Simulation summary

Formula  Space group  Theory  Single-layer total magnetization [μB per formula unit]  Layer thickness between outermost atomic planes [Å]  Monolayer strain on release from the crystal [%]  Basal spacing of the crystal [Å]  Minimum interatomic separation between neighbouring layers [Å]
La4C2Se  No. 166  r2SCAN+rVV10  0.69  9.83  0.0  14.04  4.73
Fe2TaTe3  No. 11  r2SCAN+rVV10  4.77  3.98  0.0  7.12  3.88